r2SCAN gives a (221)-oriented surface of AuCu3-type Sn₃Gd a surface energy γ of 0.5 J m⁻².